Computed values

SrBiMnFeO$_6$ (R3) | r2SCAN+U | electron density of states mass 1.0 m_e | effective density of conduction states at 300 K 2.7e+19 per cm³ | distance to the next conduction band of its spin 1.42 eV | distance to the conduction bottom of the other spin 0.41 eV | hole mass 1.4 m_e | hole density of states mass 3.1 m_e
Pb$_2$Hg$_4$O(NO$_3$)$_6$ (Fd-3m) | r2SCAN meta-GGA | highest phonon frequency 1421 cm-1 | mean phonon frequency 470 cm-1 | Debye temperature of the mean phonon frequency 903 K | widest phonon gap 274 cm-1 | zero point energy 87.5 meV/atom | isochoric specific heat at 298 K 0.325 J/(g K)
TlBe$_2$VF$_8$ (R-3) | r2SCAN+U | other spins edge below the valence band top 0.91 eV | other spins edge above the conduction band bottom 1.28 eV
antimony arsenide (SbAs) (R3m) | SCAN | formation energy 0.01 eV per atom
P4/mmm FePt(100) on Pm-3m Sr3BiN(110) | r2SCAN+rVV10 with HSE06 band edges (remark: this method failed a lab check: a barrier's change between two metals on one substrate) | electron barrier 0.61 eV
Ca3Cu2Zn2As4 (P-3m1) | r2SCAN+SOC (remark: The undoped crystal's own electrons and holes change the coefficient by 10 μV/K or more up to 10¹⁸ per cm³ at 300 K, up to 10¹⁹ at 600 K and up to 10²⁰ at 900 K, and the second set's often at heavier doping and lower temperature too. Those values hang on the gap, and on giving electrons and holes the same relaxation time. r2SCAN usually makes a gap too narrow. HSE06 gives these bands a gap of 0.61 eV) | undoped Seebeck coefficient with scattering by density of states (600 K) 69 μV/K | undoped Seebeck coefficient with scattering by density of states (900 K) 113 μV/K
Pd$_3$Te$_2$ (R32) | r2SCAN meta-GGA | resistivity rise at 300 K 0.35 % per K | resistivity at 77 K 3.3 μΩ cm | resistivity of 8nm wire along best of three axes at 300 K 36 μΩ cm | current weighted mean free path at 300 K 13 nm | Drude lifetime at 300 K 19 fs | electronic thermal conductivity by Wiedemann Franz at 300 K 40 W/(m K)
MgGaON (Pca21) | r2SCAN meta-GGA | energy above hull 131 meV/atom | cohesive energy 4.73 eV/atom | density 4.39 g/cm³
tetragonal ThSiO$_4$(100) covered by tetragonal LuVO$_4$(100) | r2SCAN+rVV10 | work of separation 1.95 J/m² | shortest distance across 2.21 Å | interface dipole 0.353 eV
Cl6 Ir1 K1 Na2 (R3, rhombohedral) | r2SCAN+rVV10 | energy above hull 58 meV/atom | cohesive energy 3.44 eV/atom | density 3.27 g/cm³ | formation energy with spin-orbit coupling -1.584 eV/atom
NiSb(PO$_4$)$_2$ (P2$_1$/m) | r2SCAN+U | shear modulus 41.3 GPa | Young's modulus 99.5 GPa | Poisson ratio 0.21 | density 4.28 g/cm³ | hydrostatic bulk modulus 56.2 GPa | universal anisotropy index 0.25
C$_{19}$H$_{14}$NP (P-1) | r2SCAN+rVV10 | electrons per atom (filled shells, C 2p) 2.9 | band centre from the valence band top (filled shells, C 2p) -4.74 eV | electrons per atom (filled shells, H 1s) 0.7 | band centre from the valence band top (filled shells, H 1s) -5.82 eV | electrons per atom (filled shells, P 3p) 2.8 | band centre from the valence band top (filled shells, P 3p) -2.75 eV